DFT results

| crystal | space group | theory | remark | result |
|---|---|---|---|---|
| Ba3P2 | Pnma | r²SCAN+rVV10 | - | total spin moment 0.00 μB per formula unit |
| MnAuNiAl | Pmmm | HSE06 hybrid DFT | not the ground state; doubtful: it relaxed to a cell whose proportions differ from the given one's by over 8% | magnetic moment per formula unit 4.96 μB |
| Li₆Al₂Si | P-3m1 | r2SCAN meta-GGA | - | total magnetic moment 0.00 μB/formula unit |
| CdCoMn₄O₈ | F-43m | r2SCAN meta-GGA | another spin order may be lower | net moment m per formula unit 12.99 Bohr magnetons |
| V8O15 | P-1 | r2SCAN meta-GGA | - | magnetic moment per formula unit 10.00 μB |
| KPtP | P6₃/mmc | r2SCAN meta-GGA | - | magnetic moment 0.00 μB per formula unit |
| Co₁₀AgPd₃ | Pm | DFT-LDA | another spin order may be lower | net moment m per formula unit 17.62 Bohr magnetons |
| KCrP₂Se₇ | C2 | r2SCAN meta-GGA | - | net moment per formula unit 0.00 μB |
| CaMg₅N₄ | R3m | r2SCAN meta-GGA | - | total spin moment 0.00 μB/formula unit |
| Co₄Pt₅Zn | P4/mmm | WC | another spin order may be lower | net magnetic moment 9.31 μB/formula unit |
| Y₅Th₃B₂₀ | P1 | r2SCAN meta-GGA | - | magnetic moment 0.00 μB per formula unit |
| Pt(SO4)2 | C2/m | r²SCAN+rVV10 | - | total magnetic moment per formula unit 0.00 μB |